Computed values

Crystal & Symmetry & Method & Electronic DOS at the Fermi energy [per eV per atom] \\
\hline
LaPd2 & Cmcm & r2SCAN & 0.43 \\
Mg2Ni3Zn & R-3m & r2SCAN & 0.73 \\
Ti$_6$Ni$_5$Ru & C2/m & r2SCAN & 0.73 \\
Y2PtSi2 & C2/m & r2SCAN & 0.49 \\